When In-Zn-Ga-O glass (cation ratio In:Zn:Ga = 51:28:21) is calculated with r²SCAN (remark: a learned potential made the glass), the static relative permittivity ε<sub>r</sub> is 15.039.
When SiAlGeO<sub>x</sub> glass (Si:Al:Ge = 54:28:18) is calculated with r²SCAN (remark: a learned potential made the glass), the static relative permittivity ε<sub>r</sub> is 5.065.
When AlSiBO<sub>x</sub> glass (Al:Si:B = 67:21:12) is calculated with r²SCAN (remark: a learned potential made the glass), the static relative permittivity ε<sub>r</sub> is 7.38.
When GaZrInZnO<sub>x</sub> glass (Ga:Zr:In:Zn = 35:25:23:17) is calculated with r²SCAN (remark: a learned potential made the glass), the static relative permittivity ε<sub>r</sub> is 18.183.
We ran r²SCAN on Si-Y-O-N glass (cation ratio Si:Y = 76:24, N/(N+O) = 0.25) (remark: a learned potential made the glass) and found that its static relative permittivity ε<sub>r</sub> is 8.50.
When indium silicon aluminum oxide glass (Si/(In+Si+Al) = 0.09, Al/(In+Si+Al) = 0.08) is calculated with r²SCAN (remark: a learned potential made the glass), the static relative permittivity ε<sub>r</sub> is 14.964.
When SiBO<sub>x</sub> glass (Si:B = 53:47) is calculated with r²SCAN (remark: a learned potential made the glass), the static relative permittivity ε<sub>r</sub> is 3.53.
We ran r²SCAN on amorphous Al95Zr5 oxide (remark: a learned potential made the glass) and found that its static relative permittivity ε<sub>r</sub> is 9.561.
When amorphous Si49Al25B14Ti12 oxide is calculated with r²SCAN (remark: a learned potential made the glass), the static relative permittivity ε<sub>r</sub> is 5.880.
We ran r²SCAN on hafnium silicon oxide glass (Hf<sub>0.59</sub>Si<sub>0.41</sub>O<sub>2</sub>) (remark: a learned potential made the glass) and found that its static relative permittivity ε<sub>r</sub> is 11.457.
When Zn-In-O glass (cation ratio Zn:In = 72:28) is calculated with r²SCAN (remark: a learned potential made the glass), the static relative permittivity ε<sub>r</sub> is 14.0.
We ran r²SCAN on AlBSiO<sub>x</sub> glass (Al:B:Si = 42:29:29) (remark: a learned potential made the glass) and found that its static relative permittivity ε<sub>r</sub> is 5.561.
We ran r²SCAN on SiAlSrBO<sub>x</sub> glass (Si:Al:Sr:B = 36:28:20:16) (remark: a learned potential made the glass) and found that its static relative permittivity ε<sub>r</sub> is 6.926.
When hafnium titanium oxide glass (Hf<sub>0.93</sub>Ti<sub>0.07</sub>O<sub>2</sub>) is calculated with r²SCAN (remark: a learned potential made the glass), the static relative permittivity ε<sub>r</sub> is 19.666.
We ran r²SCAN on amorphous Hf55Ta34Y11 oxide (remark: a learned potential made the glass) and found that its static relative permittivity ε<sub>r</sub> is 19.225.
We ran r²SCAN on SiAlO<sub>x</sub> glass (Si:Al = 55:45) (remark: a learned potential made the glass) and found that its static relative permittivity ε<sub>r</sub> is 5.343.